{"formula": "Al6Ga12Cu", "sg": "R-3", "xc": "r²SCAN", "unscreened Drude plasma frequency ħω_p [eV]": 5.43, "lowest plasmon energy ħω_pl [eV]": 14.20, "localized surface plasmon resonance quality factor −ε1/ε2 at 633 nm": 1.1, "solar energy absorption of an opaque layer [%]": 18, "daylight transmission at 10 nm thickness [%]": 11, "hyperbolic bandwidth [eV]": 0.00}
{"formula": "Mn2ZrBC", "sg": "Cmcm", "xc": "r²SCAN", "unscreened Drude plasma frequency ħω_p [eV]": 2.42, "minimum unscreened plasma energy over polarizations [eV]": 1.42, "lowest plasmon energy ħω_pl [eV]": 19.83, "solar energy absorption of an opaque layer [%]": 43, "daylight transmission at 10 nm thickness [%]": 20, "hyperbolic bandwidth [eV]": 0.00}
{"formula": "Pd2HfSc", "sg": "Fm-3m", "xc": "r²SCAN", "unscreened Drude plasma frequency ħω_p [eV]": 6.20, "lowest plasmon energy ħω_pl [eV]": 11.54, "localized surface plasmon resonance quality factor −ε1/ε2 at 633 nm": 0.87, "solar energy absorption of an opaque layer [%]": 37, "daylight transmission at 10 nm thickness [%]": 56, "average interband dielectric loss factor ε″ over the 800–2500 nm band": 13}
{"formula": "Sc4GaGeN2", "sg": "P-6m2", "xc": "r²SCAN", "unscreened Drude plasma frequency ħω_p [eV]": 3.95, "minimum unscreened plasma energy over polarizations [eV]": 1.28, "lowest plasmon energy ħω_pl [eV]": 13.81, "localized surface plasmon resonance quality factor −ε1/ε2 at 633 nm": 0.07, "solar energy absorption of an opaque layer [%]": 45}
{"formula": "IrNi8", "sg": "I4/mmm", "xc": "r²SCAN", "unscreened Drude plasma frequency ħω_p [eV]": 5.68, "minimum unscreened plasma energy over polarizations [eV]": 5.60, "localized surface plasmon resonance quality factor −ε1/ε2 at 633 nm": 0.60, "solar energy absorption of an opaque layer [%]": 27, "daylight transmission at 10 nm thickness [%]": 17, "hyperbolic bandwidth [eV]": 0.00}
{"formula": "InV4C3", "sg": "P6_3/mmc", "xc": "r²SCAN", "unscreened Drude plasma frequency ħω_p [eV]": 2.47, "minimum unscreened plasma energy over polarizations [eV]": 1.34, "lowest plasmon energy ħω_pl [eV]": 12.77, "localized surface plasmon resonance quality factor −ε1/ε2 at 633 nm": 0.06, "solar energy absorption of an opaque layer [%]": 43, "daylight transmission at 10 nm thickness [%]": 23}
{"formula": "IrRh4Ti5", "sg": "P4/mmm", "xc": "r²SCAN", "unscreened Drude plasma frequency ħω_p [eV]": 4.68, "minimum unscreened plasma energy over polarizations [eV]": 4.39, "lowest plasmon energy ħω_pl [eV]": 11.99, "solar energy absorption of an opaque layer [%]": 42, "daylight transmission at 10 nm thickness [%]": 21, "hyperbolic bandwidth [eV]": 0.00}
{"formula": "AlWV", "sg": "Cmcm", "xc": "r²SCAN", "unscreened Drude plasma frequency ħω_p [eV]": 4.34, "minimum unscreened plasma energy over polarizations [eV]": 3.88, "lowest plasmon energy ħω_pl [eV]": 21.78, "solar energy absorption of an opaque layer [%]": 41, "daylight transmission at 10 nm thickness [%]": 16, "hyperbolic bandwidth [eV]": 0.00}